MgZrAu4 in C2/m by r2SCAN meta-GGA -> unit cell volume (12 atoms) 218.4 Å³
SiO₂ in P6₁22, hexagonal by r2SCAN meta-GGA -> unit cell volume (Z = 6) 272.7 Å³
Rb₂ZnGeTe₄ in I4̄2m, tetragonal by PBE0 -> unit cell volume (16 atoms) 560.7 Å³
Ta₂S₅ in Immm, orthorhombic by r2SCAN+rVV10 -> unit cell volume (Z = 2) 299.6 Å³, volume per atom 21.40 Å³
CuHgSI in Pna2₁, orthorhombic by r2SCAN+rVV10 -> unit cell volume (Z = 4) 413.0 Å³
Sc₂OSeTe in P1, triclinic by DFT (PBEsol) -> unit cell volume (Z = 3) 291.1 Å³
WNi₂ in Immm, orthorhombic by SevenNet-l3i5 (machine-learned potential) -> unit cell volume 74.74 Å³, number of formula units Z 2
In₃AlGaN₂As₃ in Cm, monoclinic by PET-OMat-S+D3(BJ) (machine-learned potential) -> unit cell volume 403.0 Å³, number of atoms in the cell 20, volume per atom 20.15 Å³
CsRbUO₄ in I4mm, tetragonal by r2SCAN meta-GGA -> unit cell volume (Z = 2) 279.9 Å³
Na₂BeH₄ in Fddd, orthorhombic by r2SCAN+D3 -> unit cell volume (Z = 8) 601.4 Å³
MgLaAg₂Ga₂ in P3̄m1, trigonal by PET-MAD-S 1.6 (machine-learned potential) -> unit cell volume (Z = 1) 126.0 Å³
2H-WSe₂ by optB88-vdW -> unit cell volume (Z = 2) 127.1 Å³
HgCd₃S₃Se in R3m, rhombohedral by DFT (PBEsol) -> unit cell volume (hexagonal axes, 24 atoms) 616.5 Å³, volume per atom 25.69 Å³
CuAu-ordered GaP₀.₅As₀.₅ in P4̄m2, tetragonal by revTPSS -> unit cell volume (4 atoms) 86.17 Å³, volume per atom 21.54 Å³
Cs₄AcY₃Te₈ in C2/m, monoclinic by r2SCAN meta-GGA -> unit cell volume 1328 Å³, number of atoms in the cell 32, volume per atom 41.48 Å³
CaAlO(BO₃) in Ccc2, orthorhombic by r2SCAN meta-GGA -> unit cell volume (56 atoms) 723.5 Å³